Formula; Space group; Method; Result
NbHf3C2N2; Cmmm; PET-OMat-S (machine-learned potential); "unit cell volume 190.1 Å³; number of formula units Z 2"
Ge3SiC6; R3m; r2SCAN+rVV10; unit cell volume (hexagonal axes, 30 atoms) 324.2 Å³
GaNi4La; P-6m2; PBEsol; "unit cell volume (6 atoms) 86.55 Å³; volume per atom 14.43 Å³"
Cu3Cs4F8; Immm; PBE; "unit cell volume 722.7 Å³; number of atoms in the cell 30"
BaNd2CuO5; P4/mbm; r²SCAN; "unit cell volume 263.2 Å³; number of formula units Z 2"
Cr; Im-3m; r2SCAN-L; "unit cell volume (2 atoms) 22.51 Å³; volume per atom 11.25 Å³"
wurtzite BeO; P63mc; LDA; unit cell volume (Z = 2) 26.46 Å³
C4Cl3CoO4Ge; R3; r2SCAN+rVV10+SOC; "unit cell volume (hexagonal axes, 39 atoms) 728.7 Å³; volume per atom 18.68 Å³"